* L12 Ag₃In: DFT (r2SCAN) E_form -0.04 eV/atom
* LuScAl₂O₆ (space group Pmc2₁): DFT (r2SCAN) E_form -3.58 eV/atom
* C₁₂H₁₀AgN₁₂ (space group P-1): DFT-LDA (remark: doubtful: it includes the strain energy of another functional's geometry) E_form -0.04 eV/atom
* Ti10BBi6 (space group P-31m): DFT (r2SCAN) E_form -0.27 eV/atom
* K2CuGeBr5 (space group Cmc21): r2SCAN+rVV10 E_form -1.15 eV/atom
* ScZn₂GaAl (space group Imm2): hybrid DFT (HSE06) E_form -0.33 eV/atom
* Ta₃N₄ (space group I-43d): DFT (r2SCAN) E_form -0.83 eV/atom
* CuBi₂O₆ (space group C2): MACE-MPA-0 (machine-learned potential) E_form -0.84 eV/atom
* stannite-type Cu₂HgGeTe₄: HSEsol E_form -0.21 eV/atom
* Rb₂CuAsO₄ (space group P2₁/m): DFT (r2SCAN) E_form -1.56 eV/atom
* YPtCrO₆ (space group P-31c): DFT (r2SCAN) E_form -1.99 eV/atom
* KPbO₂ (space group P-1): DFT (r2SCAN) E_form -1.37 eV/atom
* SrCaZn₂Ga₂ (space group P-3m1): DFT (r2SCAN) E_form -0.46 eV/atom
* CaIrAg (space group Imma): PET-OMAD-S (machine-learned potential) E_form -0.24 eV/atom
* KCaVO₄ (space group P2₁/c): hybrid DFT (HSE06) E_form -2.65 eV/atom
* YAlO₃ (space group Imma): DFT (r2SCAN) E_form -3.61 eV/atom; vs experiment: YAlO3 (perovskite, Pnma): formation enthalpy = -1813.4 kJ/mol (298 K)
* MgPdCuAg (space group F-43m): DFT (r2SCAN) E_form -0.25 eV/atom
* CaRuPb2O6 (space group R3), R3 order with 43% unlike pairs: DFT (r2SCAN) E_form -1.57 eV/atom
* Ni₂Mo₃O₈ (space group P6₃mc): LAK E_form -1.94 eV/atom
* Rb2TeCl4Br2 (space group I4/mmm): hybrid DFT (HSE06) E_form -1.26 eV/atom
* TaNb₂S₂Se₄ (space group P3m1): optB88-vdW (remark: doubtful: it includes the strain energy of another functional's geometry) E_form -0.94 eV/atom
* Ca₂HfO₄ (space group I4/mmm): RPA@r2SCAN E_form -3.38 eV/atom
* CaRu₂O₆ (space group P-31m): hybrid DFT (HSE06) (remark: doubtful: it includes the strain energy of another functional's geometry) E_form -1.27 eV/atom
* BaAg₂SnTe₄ (space group I222): r2SCAN+rVV10 E_form -0.63 eV/atom